Computed values

Sn2S3 (R-3m) by r2SCAN+rVV10 -> unit cell volume (hexagonal axes, 15 atoms) 346.5 Å³
RbZnAs (P6_3/mmc) by HSEsol -> unit cell volume 166.2 Å³, number of atoms in the cell 6
Sr4SbNbO8 (C2/m) by PBE -> volume of the conventional unit cell (28 atoms) 451.9 Å³, volume per atom 16.14 Å³
Ga3Bi3Te4Se2 (P-1) by HSE06 -> unit cell volume (12 atoms) 355.4 Å³
Nb3Mo (P4/mmm) by r2SCAN -> volume of the conventional unit cell 69.20 Å³, number of formula units Z 1
V4CuAgGa2 (Pm) by PBEsol -> volume of the conventional unit cell (8 atoms) 109.7 Å³, volume per atom 13.71 Å³
Zr2Co12B7 (P-6) by r2SCAN -> cell volume 198.2 Å³, number of formula units Z 1, volume per atom 9.440 Å³
MnFePdNi (P4mm) by SevenNet-0 (machine-learned potential) -> cell volume (Z = 1) 52.16 Å³
Li2MgSiO4 (Pmn2_1) by r2SCAN -> volume of the conventional unit cell (16 atoms) 161.4 Å³
Ba4Mn3NiAs4N2 (P1) by MACE-MPA-0 (machine-learned potential) -> cell volume V 303.6 Å³, number of atoms in the cell 14
Ti2FeCu9 (P4/mmm) by PET-OMat-S (machine-learned potential) -> unit-cell volume 153.9 Å³, number of atoms in the cell 12
Ca2BiTaO6 (Amm2) by MACE-MPA-0 (machine-learned potential) -> volume of the conventional unit cell (20 atoms) 442.9 Å³
Fe13SnGe2 (P4/mmm) by PBEsol -> conventional cell volume 186.2 Å³, number of atoms in the cell 16
antiperovskite Mn4N by MACE-MPA-0 (machine-learned potential) -> volume of the unit cell (5 atoms) 52.13 Å³
NbWB2 (Amm2) by r2SCAN+rVV10 -> volume of the conventional unit cell 86.16 Å³, number of formula units Z 2
Sr2Pr2NiCrO8 (Amm2) by r2SCAN+U -> cell volume 365.4 Å³, number of formula units Z 2